DFT results

When Rb2CoO3 (space group Cmce) is calculated with r2SCAN+U, the maximum phonon frequency is 744 cm⁻¹, the DOS-weighted average phonon frequency ω_av is 256 cm⁻¹, the Debye temp. (from avg. phonon frequency) is 492 K, the largest phonon band gap is 241 cm⁻¹, the zero-point energy correction is 47.7 meV/atom and the specific heat at constant volume at 298 K is 0.456 kJ/(kg K).